Calculated properties

compound	space group	system	theory	remark	result
Ga₄AlP₂As₃	#44	+2.4% biaxial strain in the (010) plane	r2SCAN	-	onset of strong absorption (10 per μm) 2.335 eV; reflectance at 589 nm 34.47 %; refractive index at 589 nm 3.824; extinction coefficient at 589 nm 0.267; refractive index at 193 nm 1.357; extinction coefficient at 193 nm 2.730
Na₆Ni₃MnSb₂O₁₂	#3	-	r²SCAN+U	-	effective density of valence states at 300 K 6.6e+20 per cm³; distance to the next valence band of its spin 0.00 eV; distance to the valence top of the other spin 1.20 eV
MgGa₂Ge	#123	-	r2SCAN	-	permittivity at 633 nm (ε1) -36; permittivity at 633 nm (ε2) 22
Ce₂PmSm₃N₆	#12	-	r2SCAN	-	net moment without the 4f moments of Pm and Sm 0.00 μB per formula unit
VGaSn	#62	-	r2SCAN	-	electrons per atom (filled shells, Sn 5s) 1.4; band centre from the Fermi level (filled shells, Sn 5s) -7.32 eV; electrons per atom (filled shells, Sn 5p) 2.6; band centre from the Fermi level (filled shells, Sn 5p) -3.06 eV
K₄Pu₃HfS₈	#166	-	r²SCAN+rVV10	-	volume 25.7 Å³ per atom
BaGeOF₄	#57	-	r2SCAN	-	electron Frohlich coupling 4.15; electron polaron binding 183 meV; electron polaron mass 1.6 m_e; hole Frohlich coupling 11.6; mean longitudinal polar phonon 41 meV
BaWO₄-II	-	Y(Ba), site 4e at 0.5 0.56 0.85	r²SCAN with HSE06 band edges	further charges may be stable	emission width at 300 K (hole capture at charge 0) 0.70 eV
Mg₂Ge₂As₃P	#5	-	r2SCAN	-	volume 24.0 Å³ per atom
C16H14IN3S2	P1	-	rVV10	-	calculated band gap 2.47 eV
MgCoIr	#74	-	r2SCAN	-	nearest neighbours (Co–Co) 2.46 Å; nearest neighbours (Co–Ir) 2.48 Å; nearest neighbours (Mg–Co) 2.84 Å
Sc₃SeS₂	#71	-	r2SCAN	-	absorption of a small sphere in water (400 to 700 nm) 49 μm²/μm³; absorption of a small sphere in water (700 to 1350 nm) 5.6 μm²/μm³
Mg5AgZn2	Fmmm	neutral Ag vacancy, 32-atom cell, from the pure elements	HSE06	doubtful: it includes the strain energy of another functional's geometry	defect formation energy 1.06 eV
C₉H₆O₂	#2	-	r²SCAN+rVV10	-	electron mass (at 8° from [1−11]) 2.7 m_e; electron mass (at 12° from a) 4.4 m_e; electron mass (at 22° from the normal to the ac plane) 12 m_e
Sr₂SnBiAs	#11	Mössbauer signal from 119Sn nuclei	r²SCAN+rVV10	-	isomer shift against CaSnO3 or SnO2 (Sn) 2.21 mm/s; quadrupole splitting (Sn) 0.99 mm/s; field gradient Vzz (Sn) -11.9 ×10²¹ V/m²; field gradient's asymmetry (Sn) 0.23
Sr₂InTaO₆	#12	V(Ta)	DD-RSH-CAM	further charges may be stable	transition level above valence band (-3/-5) 3.16 eV; transition level below conduction band (-3/-5) 3.95 eV
RbTl₂PaF₈	#119	-	r2SCAN	-	field gradient Vzz (Rb) -2.54 ×10²¹ V/m²; field gradient's asymmetry (Rb) 0.00; quadrupole coupling size (Rb) 8.21 MHz; highest NQR line (Rb) 4.11 MHz; field gradient Vzz (Pa) 0.57 ×10²¹ V/m²; field gradient's asymmetry (Pa) 0.00
KTlNpCl6	P-31c	-	r²SCAN+U	-	field gradient Vzz (K) 0.86 ×10²¹ V/m²; field gradient's asymmetry (K) 0.00; quadrupole coupling size (K) 1.25 MHz; highest NQR line (K) 0.626 MHz; field gradient Vzz (Tl) 3.52 ×10²¹ V/m²; field gradient's asymmetry (Tl) 0.00
TiSnO₃	#11	-	r²SCAN+rVV10 with HSE06 band edges	-	p type limit above valence band 0.52 eV; n type limit below conduction band 0.96 eV
low quartz (SiO₂)	-	Cuᵢ-Al(Si) complex	PBE0	-	binding energy (positive if they attract) (Al_Si(-1) + Cu_i(+2) → Al_Si–Cu_i(+1)) 2.72 eV; binding energy (positive if they attract) (Al_Si(-1) + Cu_i(+1) → Al_Si–Cu_i(0)) 1.46 eV
SrAu2Se2	I41/amd	-	r²SCAN+rVV10	-	energy of formation -0.93 eV per atom
C₁₂H₈N₆O₂S	#15	-	r²SCAN+rVV10	-	mean electron mass 2.50 electron masses
Cd2SnSiAs4	I-4	Co on Sn's site	r²SCAN+rVV10 with HSE06 band edges	-	unpaired electrons (charge +1) 0.00; unpaired electrons (charge 0) 1; unpaired electrons (charge -1) 2; unpaired electrons (charge -2) 3
Rb₂NpS₄	#139	-	r²SCAN+rVV10	-	elastic constant (C11) 95.8 GPa; elastic constant (C12) 9.9 GPa; elastic constant (C13) 12.6 GPa; elastic constant (C33) 51.0 GPa; elastic constant (C44) 4.2 GPa; elastic constant (C66) 15.7 GPa
HfRhCoGa	F-43m	-	SevenNet-l3i5 (machine-learned potential)	-	volume 14.9 Å³ per atom
EuBr₂	#85	at 300 K	r²SCAN+rVV10	-	median free path (heat carriers) 9.1 nm; median speed (heat carriers) 1.4 km/s; median lifetime (heat carriers) 5.8 ps
SrAg₂SiSeS₃	#1	-	r2SCAN	-	isochoric specific heat at 298 K 0.359 J/(g K)
CaMg₁₄CrO₁₆	#47	-	r²SCAN+U	-	mean Bader charge (Ca) 1.47 e; mean Bader charge (Mg) 1.74 e; mean Bader charge (Cr) 1.41 e; mean Bader charge (O) -1.71 e
Ba₂PtZn₆	#164	-	r2SCAN	-	mean Bader charge (Ba) 1.19 e; mean Bader charge (Pt) -1.33 e; mean Bader charge (Zn) -0.17 e
KScO2	R-3m	(0001) surface, ending in half a plane of K over O, from the bulk band edges	HSE06	The ionisation energy lies outside the usual range, so it may be wrong; The electron affinity lies outside the usual range, so it may be wrong	surface electron affinity -3.73 eV
Cr₂RhIr	#47	-	r2SCAN	-	sizes of spin moments (with spin-orbit coupling, Cr) 2.77 μB
ZrZnSi	#187	-	r2SCAN	-	absorption of a small sphere in water (400 to 700 nm) 12 μm²/μm³; absorption of a small sphere in water (700 to 1350 nm) 5.0 μm²/μm³